Simulation summary

crystal, symmetry, functional, result
Cu₂CdTiSe₂Te₂, "Fmm2, orthorhombic", PET-MAD-S 1.6 (machine-learned potential), conventional cell volume 829.4 Å³; number of atoms in the cell 32
WMoTe₄, "Pmmn, orthorhombic", rev-vdW-DF2, conventional cell volume 305.0 Å³; number of formula units Z 2; volume per atom 25.42 Å³